First-principles data

Formula & Space group & Functional & Result \\
\hline
Sn$_{2}$SSe & No. 123 & GGA-PBE & volume of the conventional unit cell 106.0 Å³; number of formula units Z 1 \\
Ti2TaSi3 & P2/m & r²SCAN & volume of the conventional unit cell 87.98 Å³; number of formula units Z 1; volume per atom 14.66 Å³ \\